Hf₃TiN in Pm-3m by r2SCAN meta-GGA → energy above hull 101 meV/atom, cohesive energy 6.48 eV/atom, states at Fermi level 0.56 per eV per atom, unenhanced Sommerfeld coefficient 6.65 mJ/(mol K²), density 11.32 g/cm³, formation energy with spin-orbit coupling -0.777 eV/atom
Ba₂Co₂Ge₂N in P-1 by r2SCAN meta-GGA → energy above hull 15 meV/atom, cohesive energy 4.22 eV/atom, states at Fermi level 0.37 per eV per atom, unenhanced Sommerfeld coefficient 6.16 mJ/(mol K²), density 6.10 g/cm³
ScRu2Ge in P4/mmm by r2SCAN meta-GGA → energy above hull 62 meV/atom, cohesive energy 5.70 eV/atom, states at Fermi level 0.45 per eV per atom, unenhanced Sommerfeld coefficient 4.20 mJ/(mol K²), density 9.10 g/cm³
BaMg₄Ga in Pmma by r2SCAN meta-GGA → energy above hull 37 meV/atom, cohesive energy 2.12 eV/atom, states at Fermi level 0.37 per eV per atom, unenhanced Sommerfeld coefficient 5.22 mJ/(mol K²), density 3.08 g/cm³
LuOs₂Si₂ in I4/mmm by r2SCAN meta-GGA → energy above hull 0.0 meV/atom, cohesive energy 6.72 eV/atom, states at Fermi level 0.53 per eV per atom, unenhanced Sommerfeld coefficient 6.30 mJ/(mol K²), density 12.48 g/cm³, formation energy with spin-orbit coupling -0.724 eV/atom
V₂FePt₆ in P-62m by r2SCAN meta-GGA → energy above hull 90 meV/atom, cohesive energy 5.78 eV/atom, states at Fermi level 0.63 per eV per atom, unenhanced Sommerfeld coefficient 13.41 mJ/(mol K²), density 16.83 g/cm³, formation energy with spin-orbit coupling -0.414 eV/atom
Pd₂Cu₂Zn₇ in Imm2 by r2SCAN meta-GGA → energy above hull 58 meV/atom, cohesive energy 2.63 eV/atom, states at Fermi level 0.28 per eV per atom, unenhanced Sommerfeld coefficient 7.2 mJ/(mol K²), density 8.67 g/cm³
Sc₃HfC₂Se₂ in P3m1 by r2SCAN meta-GGA → energy above hull 58 meV/atom, cohesive energy 6.22 eV/atom, states at Fermi level 0.29 per eV per atom, unenhanced Sommerfeld coefficient 5.60 mJ/(mol K²), density 6.34 g/cm³, formation energy with spin-orbit coupling -1.373 eV/atom
CsNiNp₂S₄ in Cmcm by r2SCAN meta-GGA → energy above hull 18 meV/atom, cohesive energy 4.95 eV/atom, states at Fermi level 0.35 per eV per atom, unenhanced Sommerfeld coefficient 6.56 mJ/(mol K²), density 6.61 g/cm³, formation energy with spin-orbit coupling -1.673 eV/atom
CaYbC₂Br in P-1 by r2SCAN meta-GGA → energy above hull 46 meV/atom, cohesive energy 5.01 eV/atom, states at Fermi level 0.47 per eV per atom, unenhanced Sommerfeld coefficient 5.50 mJ/(mol K²), density 5.39 g/cm³, formation energy with spin-orbit coupling -0.871 eV/atom
SrAuZnSn₂ in I-4m2 by r2SCAN meta-GGA → energy above hull 42 meV/atom, cohesive energy 3.11 eV/atom, states at Fermi level 0.24 per eV per atom, unenhanced Sommerfeld coefficient 2.85 mJ/(mol K²), density 7.82 g/cm³, formation energy with spin-orbit coupling -0.467 eV/atom
YCu₂Au₄ in I4/mmm by r2SCAN meta-GGA → energy above hull 52 meV/atom, cohesive energy 4.06 eV/atom, states at Fermi level 0.46 per eV per atom, unenhanced Sommerfeld coefficient 7.56 mJ/(mol K²), density 13.55 g/cm³, formation energy with spin-orbit coupling -0.419 eV/atom
PdNTe in P2₁/c by r²SCAN+rVV10 → energy above hull 97 meV/atom, cohesive energy 4.08 eV/atom, states at Fermi level 0.24 per eV per atom, unenhanced Sommerfeld coefficient 1.68 mJ/(mol K²), density 6.17 g/cm³, formation energy with spin-orbit coupling -0.162 eV/atom
Sc₆Sn₅ in Ibam by r2SCAN meta-GGA → energy above hull 0.0 meV/atom, cohesive energy 4.41 eV/atom, states at Fermi level 0.66 per eV per atom, unenhanced Sommerfeld coefficient 17.1 mJ/(mol K²), density 5.58 g/cm³, formation energy with spin-orbit coupling -0.730 eV/atom
Ba₄Ga₃Sn in Pmm2 by r2SCAN meta-GGA → energy above hull 75 meV/atom, cohesive energy 3.04 eV/atom, states at Fermi level 0.61 per eV per atom, unenhanced Sommerfeld coefficient 11.52 mJ/(mol K²), density 4.95 g/cm³, formation energy with spin-orbit coupling -0.554 eV/atom
Ba8Au2In in C2/m by r2SCAN meta-GGA → energy above hull 82 meV/atom, cohesive energy 2.68 eV/atom, states at Fermi level 0.86 per eV per atom, unenhanced Sommerfeld coefficient 22.4 mJ/(mol K²), density 5.38 g/cm³, formation energy with spin-orbit coupling -0.364 eV/atom